We ran r2SCAN+rVV10 on Pr$_{4}$AgTe$_{3}$ (space group Cmmm) (remark: without scattering by electrons; metallic, and in good metals electrons carry most of the heat; the lattice part leaves out scattering by electrons, so may be too high) and found that its κ$_{L}$ along a at 300 K (BTE, r2SCAN) is 10.50 W/m-K, its lattice thermal conductivity along the b axis at 300 K (BTE, r2SCAN) is 10.92 W/m-K, its lattice contribution to the c-axis thermal conductivity at 300 K from Boltzmann transport theory at the r2SCAN level is 10.78 W/m-K, its isotopically pure average lattice thermal conductivity at 300 K (r2SCAN, BTE) is 10.87 W/m-K and its r2SCAN-BTE phonon thermal conductivity at 300 K, maximised over all directions is 10.92 W/m-K.

We ran DFT (r2SCAN) on MnPdCu$_{6}$ (space group P$\bar{6}$m2) and found that its average atomic basin volume of manganese from Bader analysis is 11.4 Å^3, its average atomic basin volume of palladium from Bader analysis is 15.7 Å^3 and its average atomic basin volume of copper from Bader analysis is 12.0 Å^3.

When Sc$_{3}$Co$_{2}$Ga$_{9}$ (space group Immm) is calculated with DFT (r2SCAN), the occupation n_3d per Sc atom is 1.9, the occupied Sc 3d band center relative to the Fermi level is -2.16 eV, the occupation n_3d per Co atom is 8.0, the occupied Co 3d band center relative to the Fermi level is -1.86 eV, the occupation n_4s per Ga atom is 1.0 and the occupied Ga 4s band center relative to the Fermi level is -7.47 eV.

We ran r2SCAN with HSE06 band edges on Sb on the Sn site in antifluorite magnesium stannide (space group Fm$\bar{3}$m) (at the chemical potential limit most favorable to the defect) and found that its defect formation enthalpy with the Fermi energy at midgap is 0.02 eV.

When Nb3CrAl2B2 (space group P3m1) (on the lattice of Nb3CrAl2C2) is calculated with DFT (r2SCAN), the elastic stiffness coefficient c$_{33}$ is 306.9 GPa, the elastic stiffness coefficient c$_{44}$ is 155.9 GPa, the Poisson's ratio (Voigt–Reuss–Hill average) is 0.246, the polycrystalline longitudinal elastic wave velocity v$_{l}$ is 7.649 km s⁻¹, the aggregate shear-wave velocity V$_{S}$ is 4.442 km s⁻¹ and the Debye temperature from elastic constants is 613.7 K.

When Bi$_{2}$FeGaO$_{6}$ (space group P1) is calculated with r2SCAN+U, the effective mass of holes at 14° to the bc-plane normal is 0.98 m_e, the effective hole mass 13° away from the [01$\bar{1}$] direction is 1.3 m_e and the effective hole mass 5° away from the [011] direction is 6.4 m_e.

We ran HSE06+D3 on copper(II) pyrophosphate (space group P$\bar{1}$) and found that its HSE06 bulk modulus is 69 GPa, its modulus of rigidity from HSE06 is 35 GPa and its Young's modulus calculated with HSE06 is 90 GPa.

When Si4Ge3Sn (space group R3m) is calculated with hybrid DFT (HSE06), the ΔH$_{f}$ is 0.1 eV/atom.